Compound	Symmetry	Case	Functional	Band gap of the paramagnetic state from DMFT [eV]	DMFT mass enhancement	Linear specific-heat coefficient γ (DMFT, per f.u.) [mJ/(mol K²)]	Largest persistent on-site moment along one axis in the paramagnetic DMFT solution [Bohr magnetons]	Largest instantaneous local magnetic moment along one axis from DMFT [Bohr magnetons]
Co3PtN	Pm-3m	double counting: fixed, kelvin: 600	PBEsol+DMFT at 600 K with a fixed double counting, paramagnetic	0.0	2.3	93.4	0.9	1.64
FeNiSi	P63/mmc	double counting: fixed, kelvin: 600	PBEsol+DMFT at 600 K with a fixed double counting, paramagnetic	0.0	2.8	40.7	1.4	2.10